Calculated properties

Formula & Symmetry & Case & Method & Remark & Result \\
\hline
AgNb13O33 & C2 & - & r2SCAN + spin-orbit coupling & - & hole-band spin splitting 0.00 meV; CB spin splitting 0.00 meV \\
F₄O₂Rb₂Te & I4/m & - & G0W0+BSE & - & Eb (lowest direct exciton) 3.258 eV; spectral position of the lowest-energy bright exciton 4.817 eV; lowest photon energy hν with α ≥ 10 μm⁻¹ 4.738 eV; reflectance at 589 nm 3.661 %; n at 589 nm 1.473 \\
Ga₂Ni₆Sc₃ & Im3̄m & - & r2SCAN & - & ε″ (interband, 0.5 eV) 103; ε″ (interband, 0.75 eV) 65; ε″ (interband, 1 eV) 30; ε″ (interband, 1.25 eV) 27; ε″ (interband, 1.5 eV) 33; ε″ (interband, 2 eV) 26 \\
As₃P₂TeY₆ & C2/m & - & r2SCAN & - & density of states at the Fermi level 0.17 per eV per atom \\
NiV₂O₆·4H₂O & C2/c & - & r2SCAN+U & - & electron DOS effective mass 10 m_0; conduction band effective density of states Nc at 300 K 8.1e+20 per cm³; splitting between the lowest CB and the next like-spin CB 0.01 eV; hole density-of-states effective mass 18 m_0; VB effective density of states at 300 K 2e+21 per cm³; spacing between the uppermost valence band and the next one of like spin 0.23 eV \\
O₁₂Sc₆W & R3̄ & mobile holes (h⁺) & r2SCAN + spin-orbit coupling & - & maximum S²σ/τ at 300 K 16 ×10¹⁰ W/(m K² s); maximum S²σ/τ at 600 K 23 ×10¹⁰ W/(m K² s); maximum S²σ/τ at 900 K 26 ×10¹⁰ W/(m K² s) \\
Au₂CaSrZn₂ & P3̄m1 & - & r2SCAN & - & ε″ (interband, 0.5 eV) 56; ε″ (interband, 0.75 eV) 29; ε″ (interband, 1 eV) 13; ε″ (interband, 1.25 eV) 11; ε″ (interband, 1.5 eV) 16; ε″ (interband, 2 eV) 12 \\
PbO(100) (Pbcm)/CaMg₂Sb₂(101̄1) (P3̄m1) & - & - & r2SCAN+rVV10 & - & work of separation 0.361 J/m²; shortest interfacial contact distance 2.08 Å; potential step due to the interface dipole -0.476 eV \\
BeAs2 & C2/c & at 4 GPa & HSE06 & - & volume per atom 18 Å³ per atom \\
NaO₇Rb₃V₂ & C2/m & - & r2SCAN & - & C46 1.7 GPa \\
Ba₄ClHN₂ & R3̄m & - & HSE06 & - & formation enthalpy -1.0 eV atom⁻¹ \\
CuO₄RhZn & Imma & - & r2SCAN & - & one-dimensional rms displacement of Cu atoms at 0 K 0.036 Å; one-dimensional rms displacement of Zn atoms at 0 K 0.041 Å; one-dimensional rms displacement of Rh atoms at 0 K 0.029 Å; one-dimensional rms displacement of O atoms at 0 K 0.052 Å \\
Cu₂HgSe₄Sn & Pmn2₁ & free carriers (electrons) & r2SCAN + spin-orbit coupling & The undoped crystal's own electrons and holes change the coefficient by 10 μV/K or more up to 10¹⁸ per cm³ at 300 K, up to 10¹⁹ at 600 K and up to 10¹⁹ at 900 K, and the second set's often at heavier doping and lower temperature too. Those values hang on the gap, and on giving electrons and holes the same relaxation time. r2SCAN can close a real gap & Seebeck coefficient S at T = 300 K and doping concentration 1e+18 cm⁻³ -82 μV/K; Seebeck coefficient S at T = 300 K and doping concentration 1e+19 cm⁻³ -67 μV/K; Seebeck coefficient S at T = 300 K and doping concentration 1e+20 cm⁻³ -28 μV/K \\
Cl₄F₂ReTl₂ & C2/m & - & r2SCAN+rVV10 & - & modulus of the Re atomic spin moment with SO coupling 1.32 μB \\
cesium copper tribromide(110) surface & C222₁ & Cs-terminated, with Br beneath & r2SCAN+rVV10 & - & surface energy γ 0.3 J/m² \\
F₆NbZn & P312 & - & SevenNet-0 (machine-learned potential) & - & minimum optical phonon frequency ω_min at the Γ point (imaginary modes negative) 86.35 cm-1 \\